Computed values

Q: What does DFT (r2SCAN) give for Nb2MgSe4 (space group C2/m)?
A: The 46 component of the elastic stiffness tensor in Voigt notation is -4.1 GPa.